DFT results

Ca2Y2AgAuTe6 [Amm2] | DFT (LDA) (remark: doubtful: it includes the strain energy of another functional's geometry) | mixing enthalpy with respect to Cmcm CaYAgTe3 and Cmcm CaYAuTe3: -0.331 meV/atom